[r2SCAN] LaY3Sb2Se2 (space group Pm, monoclinic), -1.5% biaxial strain in the (100) plane, other dimensions held: lowest zone-center optical phonon frequency (negative if imaginary) = 67.50 cm-1
[PBEsol] ordered Mg0.5Hg0.5Te (space group Pmn21, orthorhombic): lowest zone-center optical phonon frequency (negative if imaginary) = 18.40 cm-1, direction-averaged lattice contribution to the thermal conductivity at room temperature = 1.260 W/mK, isotopically pure lattice thermal conductivity κ_pure at room temperature, averaged over x, y and z = 1.266 W/mK
[r2SCAN] Sr2CN2ClBr (space group Cm, monoclinic): lowest zone-center optical phonon frequency (negative if imaginary) = 81.03 cm-1
[PBEsol] double perovskite LiLa2NbO6, +1.5% shear strain between [001] and [010]: lowest zone-center optical phonon frequency (negative if imaginary) = 68.66 cm-1
[Stillinger-Weber (force field)] ordered Cd0.5Hg0.5S0.5Te0.5 (space group P3m1, trigonal), +1.5% biaxial strain in the (11-20) plane, other dimensions held: lowest zone-center optical phonon frequency (negative if imaginary) = 59.49 cm-1
[r2SCAN] In4B2P3As3 (space group P3m1), at 4 GPa: lowest zone-center optical phonon frequency (negative if imaginary) = 25.05 cm-1
[rVV10] ZrHf2SSe5 (space group P3m1), -1.5% uniaxial strain along [11-20]: lowest zone-center optical phonon frequency (negative if imaginary) = 18.11 cm-1
[vdW-DF2] ScIn2Al (space group P4/mmm, tetragonal), on the lattice of YIn2Al: lowest zone-center optical phonon frequency (negative if imaginary) = 47.39 cm-1
[r2SCAN+D3(BJ)-ATM] Rb2KTeH (space group P4/mmm, tetragonal): lowest zone-center optical phonon frequency (negative if imaginary) = 46.20 cm-1, average ε∞ = 3.594, long-wavelength refractive index n∞ averaged over polarisation directions = 1.896, birefringence Δn (ne − no) = -0.011
[PBEsol] K2Ag2ThS4 (space group C2/m, monoclinic), +1.6% uniaxial strain along [100], other dimensions held: lowest zone-center optical phonon frequency (negative if imaginary) = 60.74 cm-1
[Stillinger-Weber (force field)] ordered ZnSe0.125Te0.875 (space group P3m1, trigonal), -3% biaxial strain in the (10-10) plane: lowest zone-center optical phonon frequency (negative if imaginary) = 23.30 cm-1
[r2SCAN] BaPtAlSn2 (space group Imm2), on the lattice of BaPtInSn2: lowest zone-center optical phonon frequency (negative if imaginary) = 49.80 cm-1
[PBEsol] CuGaSi2O6 (space group R32, rhombohedral): lowest zone-center optical phonon frequency (negative if imaginary) = -167.7 cm-1
[PET-OMat-S (machine-learned potential)] delta′-niobium nitride (space group P63/mmc, hexagonal), +0.5% biaxial strain in the (11-20) plane: lowest zone-center optical phonon frequency (negative if imaginary) = 180.4 cm-1
[Stillinger-Weber (force field)] Zn6S3SeTe2 (space group P3m1): lowest zone-center optical phonon frequency (negative if imaginary) = 37.24 cm-1
[PET-MAD-S 1.6+D3(BJ) (machine-learned potential)] SrHfF6 (space group R-3m, rhombohedral): lowest zone-center optical phonon frequency (negative if imaginary) = -79.57 cm-1
[PET-OMat-S (machine-learned potential)] LaAuPdIn (space group R3m): lowest zone-center optical phonon frequency (negative if imaginary) = 46.93 cm-1
[PET-MAD-S 1.6 (machine-learned potential)] VP2 (space group C2/m): lowest zone-center optical phonon frequency (negative if imaginary) = 215.6 cm-1
[r2SCAN] ordered CdS0.5Te0.5 (space group R-3m, rhombohedral): lowest zone-center optical phonon frequency (negative if imaginary) = 36.64 cm-1
[PBEsol] SrNiRuGe2 (space group I-4m2, tetragonal), +1.5% biaxial strain in the (001) plane: lowest zone-center optical phonon frequency (negative if imaginary) = 129.9 cm-1
[PBEsol] Ca2RhAgGa (space group Imm2, orthorhombic): lowest zone-center optical phonon frequency (negative if imaginary) = 86.97 cm-1
[LDA] rhombohedral potassium niobate: lowest zone-center optical phonon frequency (negative if imaginary) = 155.0 cm-1, average ε∞ = 5.797, long-wavelength refractive index n∞ averaged over polarisation directions = 2.408, birefringence Δn (ne − no) = -0.058 [observed: KNbO3 (Amm2): electronic permittivity = 4.69, refractive index = 2.3; KNbO3 (orthorhombic, Amm2): size of the birefringence = 0.1789 (single crystal, at 532 nm)]
[r2SCAN] Sr2CAs2ClBr (space group Cm, monoclinic), -1.5% uniaxial strain along [010]: lowest zone-center optical phonon frequency (negative if imaginary) = 39.27 cm-1
[PBEsol] Ba2GeTe2F2 (space group P-4m2): lowest zone-center optical phonon frequency (negative if imaginary) = 35.81 cm-1
[r2SCAN] MgCd2S3 (space group P-3m1): lowest zone-center optical phonon frequency (negative if imaginary) = 77.86 cm-1, average ε∞ = 6.657, long-wavelength refractive index n∞ averaged over polarisation directions = 2.580, birefringence Δn (ne − no) = -0.009
[PET-MAD-S 1.6 (machine-learned potential)] Nb6IrSn (space group Pm-3, cubic): lowest zone-center optical phonon frequency (negative if imaginary) = 86.80 cm-1
[MACE-MPA-0 (machine-learned potential)] AlYGaSn (space group Pmmm, orthorhombic): lowest zone-center optical phonon frequency (negative if imaginary) = 50.38 cm-1
[r2SCAN] ordered MgLaCuSi1.5Ge0.5 (space group C2, monoclinic), on the lattice of Mg2La2Ag2Si3Ge: lowest zone-center optical phonon frequency (negative if imaginary) = 73.40 cm-1
[PBEsol] BaZn3Si (space group R3m, rhombohedral): lowest zone-center optical phonon frequency (negative if imaginary) = 32.00 cm-1
[HSE06] Mg2Sc (space group Fd-3m, cubic): lowest zone-center optical phonon frequency (negative if imaginary) = 109.0 cm-1
[SevenNet-0 (machine-learned potential)] titanium aluminide (space group Fd-3m, cubic): lowest zone-center optical phonon frequency (negative if imaginary) = 147.5 cm-1
[PBEsol] BaMg3S4 (space group P63/mmc, hexagonal): lowest zone-center optical phonon frequency (negative if imaginary) = 39.77 cm-1, average ε∞ = 5.866, long-wavelength refractive index n∞ averaged over polarisation directions = 2.422, birefringence Δn (ne − no) = 0.096